Calculated properties

Task: estimate the r2SCANh result for RbNaZn2As2 [P-3m1].
Answer: unit cell volume 148.8 Å³ and number of atoms in the cell 6